| Crystal | Symmetry | Case | Functional | Remark | Result |
|---|---|---|---|---|---|
| Fe3N2 | I4/mmm, tetragonal | +0.75% uniaxial strain parallel to [100] | BEEF-vdW | not the ground state | electronic DOS in a window of about ±0.4 eV centered on the Fermi energy 1.096 states/eV per atom; highest spin magnetic moment among all atomic sites 2.528 Bohr magnetons; E(ε) − E(0) 0.227 meV/atom; σ (uniaxial, tension positive) 1.449 GPa |
| CuGaOS | P21/c, monoclinic | gallium monovacancy, at the allowed chemical potentials that minimize its formation energy | r²SCAN with HSE06 band edges | further charges may be stable | formation energy (E_F = E_g/2) 2.75 eV |
| Sr2ScSbO6 | Fm-3m, cubic | - | r2SCAN | - | CBM effective mass 0.57 m₀ |
| Zr3NO(0001) surface | R-3, rhombohedral | 20.8-Å-thick slab | HSE06 | doubtful: it includes the strain energy of another functional's geometry | specific surface energy 1.75 J m-2 |
| Rb2AcNpO6 | Fm-3m | - | r2SCAN | - | electric field gradient (EFG) V_zz at rubidium nuclei 0.00 ×10²¹ V/m²; electric field gradient (EFG) V_zz at actinium nuclei 0.00 ×10²¹ V/m²; electric field gradient (EFG) V_zz at neptunium nuclei 0.00 ×10²¹ V/m²; electric field gradient (EFG) V_zz at oxygen nuclei 2.95 ×10²¹ V/m²; η of the EFG at O 0.00; modulus of the oxygen nuclear quadrupole coupling e²Qq/h 1.83 MHz |
| Ni2Se3 | R-3, rhombohedral | -1.5% biaxial strain parallel to (0001), zero out-of-plane strain | HSE06 | - | theoretical band-gap energy 0.00 eV |
| beta-K2AgF4 | - | at a temperature of 300 K | r2SCAN | - | heat-carrier mean free path (median) 7.5 nm; median v_g of heat-carrying phonons 1.9 km s⁻¹; median τ of heat-carrying phonons 3.6 ps |
| ReB4 | P63/mmc | - | r2SCAN | - | bulk modulus K 322 GPa |